We ran LDA on a Fe atom occupying a Mo lattice site in ordered W0.5Mo0.5SeTe in #6 (1 in 4) and found that its M_tot per cell is 1.977 μB and its highest spin moment of any atom is 1.389 μB.